{"formula": "TiCo2As2", "sg": "P-3m1", "case": "+1% uniaxial strain along [1-100]", "xc": "PBEsol+DMFT", "γ [mJ/(mol K²)]": 14.320}
{"formula": "FePS₄", "sg": "No. 12", "xc": "PBEsol+DMFT", "γ [mJ/(mol K²)]": 64.02}